{"compound": "spinel CuRh2S4", "space_group": "Fd-3m", "method": "r²SCANh", "volume of the unit cell [Å³]": 937.4, "number of atoms in the cell": 56, "volume per atom [Å³]": 16.74}
{"compound": "Ba4CoFeN4", "space_group": "P21/m", "method": "DFT-HSE06", "unit cell volume [Å³]": 1355, "number of atoms in the cell": 60}
{"compound": "IrCo11", "space_group": "P-62m", "method": "BEEF-vdW", "unit cell volume [Å³]": 136.5, "number of formula units Z": 1, "volume per atom [Å³]": 11.38}
{"compound": "tellurium-I", "method": "DFT (LDA)", "unit cell volume [Å³]": 96.35, "number of atoms in the cell": 3}